[r2SCAN] Ti6SiSb2 (P-62m): Fermi-level density of states = 0.41 per eV per atom
[r2SCAN] La2MnFeSi4 (Amm2): maximum local spin magnetic moment μ_spin within a sphere = 3.34 Bohr magnetons
[r2SCAN] YNb3Se6 (P6_3/mcm): nearest-neighbour Nb–Se distance = 2.61 angstrom, nearest-neighbour Y–Se distance = 2.82 angstrom
[r2SCAN] Ba4Pd2PtO10 (P21/c): hole effective mass along c = 2.9 m_e, m*h,b = 31 m_e, hole effective mass along a* = 38 m_e
[r2SCAN] Ti2Ni2Pd (P4/mbm): rigidity modulus = 74.9 GPa, E-modulus = 197 GPa, transverse contraction ratio = 0.32, density ρ = 7.86 g/cc, bulk modulus = 180 GPa, universal elastic anisotropy index = 0.15
[r2SCAN+rVV10] LaBiSe3 (P2_1/m), at T = 300 K: median free path ℓ of the phonons that carry heat = 17 nm, κ-weighted median phonon speed = 1.6 km/s, median lifetime of heat-carrying phonons = 9.4 ps
[r2SCAN] Ba2(C3O3N3)(OCN) (P-1): rigidity modulus = 20.0 GPa, E-modulus = 52.7 GPa, transverse contraction ratio = 0.31, density ρ = 3.82 g/cc, bulk modulus = 42.9 GPa, universal elastic anisotropy index = 2.7
[r2SCAN] HfGa3 (I4/mmm): volume-normalized absorption cross section of a small nanosphere in water (400–700 nm) = 8.1 μm²/μm³, volume-normalized absorption cross section of a small nanosphere in water (700–1350 nm) = 3.9 μm²/μm³